[HSE06 + spin-orbit coupling] interface of In0.6875Al0.3125As with In0.1875Ga0.8125Sb grown on In0.75Al0.25As(001): conduction band offset E_c(second layer) − E_c(first layer) = 0.502 eV, valence band offset E_v(first layer) − E_v(second layer) = -0.938 eV, calculated E_g(first layer) = 0.938 eV, calculated E_g(second layer) = 0.502 eV
[DFT (r2SCAN)] TaON [I41md]: E_form = -2.11 eV atom⁻¹
[r2SCAN+U+rVV10] thallium copper rhodium chloride TlCuRhCl6 [C2, monoclinic]: net spin moment = 0.00 μB per atom
[hybrid DFT (HSE06)] calcium bismuth iridium oxide CaBi2IrO8 [Cmmm, orthorhombic]: maximum absolute local magnetic moment on Ir (atomic-sphere integration) = 0.91 μ_B, maximum absolute local magnetic moment on O (atomic-sphere integration) = 0.19 μ_B
[r2SCAN+rVV10] cadmium manganese telluride Cd4MnTe5 [I-4, tetragonal]: electron effective mass in the ab plane = 0.16 mₑ, electron effective mass m_e* along the c direction = 0.17 mₑ
[DFT (r2SCAN)] magnesium aluminum titanium oxide MgAl2TiO6 [R3, rhombohedral], ε = -3.6% along [0001], all other strain components zero: energy difference ΔE with respect to the unstrained lattice = 14.19 meV/atom, uniaxial stress (tension positive) = -13.83 GPa
[DFT (r2SCAN)] SrCaSi [F-43m]: E_above_hull = 62 meV/atom, E_coh per atom = 3.33 eV atom⁻¹, mass density = 2.55 g cm⁻³
[DFT (r2SCAN)] gadolinium scandium silicide GdScSi [I4/mmm, tetragonal]: μ_0M_s = 1.35 T, DOS spin polarization at E_F = 59 %
[r2SCAN + spin-orbit coupling] PdGeS [Pca21, orthorhombic] (remark: The undoped crystal's own electrons and holes change the coefficient by 10 μV/K or more up to 10¹⁸ per cm³ at 300 K, up to 10¹⁹ at 600 K and up to 10²⁰ at 900 K, and the second set's often at heavier doping and lower temperature too. Those values, of which some even have their sign reversed, hang on the gap, and on giving electrons and holes the same relaxation time. r2SCAN usually makes a gap too narrow. HSE06 gives these bands a gap of 0.46 eV): σ_a/τ (undoped, 300 K) = 0.020 ×10¹⁸ per Ω m s, σ_a/τ (undoped, 600 K) = 0.71 ×10¹⁸ per Ω m s, σ_a/τ (undoped, 900 K) = 2.9 ×10¹⁸ per Ω m s, undoped conductivity σ along lattice vector b divided by scattering time τ at 300 K = 0.016 ×10¹⁸ per Ω m s, undoped conductivity σ along lattice vector b divided by scattering time τ at 600 K = 0.59 ×10¹⁸ per Ω m s, undoped conductivity σ along lattice vector b divided by scattering time τ at 900 K = 2.6 ×10¹⁸ per Ω m s
[DFT (r2SCAN)] copper tin oxide Cu6SnO8 [Fm-3m, cubic], at 1.5 GPa: reflectivity at 589 nm = 18.28 %, RI at 589 nm = 2.349, extinction coefficient k at 589 nm = 0.530, RI at 193 nm = 1.515, extinction coefficient k at 193 nm = 1.204
[r2SCAN+rVV10] IrY4TeSe2 [P2/m, monoclinic]: orbital-resolved DOS at E_F for Y 4d (eV⁻¹ per Y atom) = 0.69, orbital-resolved DOS at E_F for Ir 5d (eV⁻¹ per Ir atom) = 0.17, orbital-resolved DOS at E_F for Te 5s (eV⁻¹ per Te atom) = 0.007, orbital-resolved DOS at E_F for Te 5p (eV⁻¹ per Te atom) = 0.075, orbital-resolved DOS at E_F for Se 4p (eV⁻¹ per Se atom) = 0.067
[r2SCAN+rVV10 with independent particles and HSE06's gap] ZnBaPF [P4/nmm, tetragonal]: polarization anisotropy of the absorption onset = 0.68 eV, ion-clamped dielectric constant within the independent-particle approximation (IPA) = 6.60, absorption coefficient at 589 nm = 0.15 per μm
[DFT (r2SCAN)] Pu3GeC [P63/mmc, hexagonal]: real part of the dielectric function at 633 nm = 6.6, imaginary dielectric function ε_2(633 nm) = 18
[DFT (LDA)] CaHfN2 [R-3m]: calculated band-gap energy = 0.00 eV
[r2SCAN+U] sodium manganese chloride Na2Mn3Cl8 [R-3m, rhombohedral], (0001) surface plane, Na termination above 4 Cl: magnetic moment within the atomic spheres of the uppermost Mn atoms = 4.50 μ_B
[DFT (r2SCAN)] wurtzite AlN, B on the Al site neighboring Si on the Al site: charge-state transition level (+1/+2) referenced to the VBM = -0.33 eV, charge-state transition level (0/+1) referenced to the VBM = 4.32 eV, charge-state transition level (-1/0) referenced to the VBM = 4.63 eV
[DFT (r2SCAN)] CaGdPt2 [P4/mmm]: orbital-resolved DOS at E_F for Ca 3d (eV⁻¹ per Ca atom) = 0.26, orbital-resolved DOS at E_F for Gd 5d (eV⁻¹ per Gd atom) = 0.47, orbital-resolved DOS at E_F for Gd 4f (eV⁻¹ per Gd atom) = 0.022, orbital-resolved DOS at E_F for Pt 5d (eV⁻¹ per Pt atom) = 0.14
[DFT (r2SCAN)] LiBa4CuO10C2 [I-42m, tetragonal]: powder SHG coefficient = 2.33 pm/V, largest nonlinear optical coefficient d with fundamental and second harmonic polarised in the same direction = 3.18 pm/V, Miller's ratio = 0.125 pm/V
[DFT (r2SCAN)] BaSnF6 [R-3]: dω_max/dP = 3.4 cm-1/GPa, mode Grüneisen parameter of the highest-frequency phonon = 0.25, minimum of −∂ln ω_i/∂ln V over modes with ω_i ≥ 50 cm-1 = 0.16, incompressibility = 43 GPa
[r2SCAN + spin-orbit coupling] MgZn3S4 [Pm], holes: max. power factor/τ (T = 300 K) = 12 ×10¹⁰ W/(m K² s), max. power factor/τ (T = 600 K) = 35 ×10¹⁰ W/(m K² s), max. power factor/τ (T = 900 K) = 57 ×10¹⁰ W/(m K² s)
[PET-OMat-S (machine-learned potential)] copper magnesium germanide Cu6MgGe [Amm2, orthorhombic]: v_t (polycrystal) = 2.040 km s⁻¹, elastic-constant Debye temperature T_D = 291.4 K
[DFT (r2SCAN)] RuTeSe [P213, cubic]: energy separation between the two highest valence bands = 0.00 eV
[r2SCAN+U] barium cobalt fluoride Ba2CoF6 [Cmce, orthorhombic], 300 K: median free path ℓ of the phonons that carry heat = 16 nm, κ-weighted median phonon speed = 2.2 km s⁻¹, median lifetime of the phonons responsible for heat conduction = 5.5 ps
[r2SCAN+rVV10 with HSE06 band edges] SrTe(100) [Fm-3m]/CdZnTe2(100) [P-4m2] [zincblende (110)] stack, lattice match 2: valence band offset E_v(film) − E_v(substrate) = -0.453 eV, conduction band offset E_c(film) − E_c(substrate) = 0.215 eV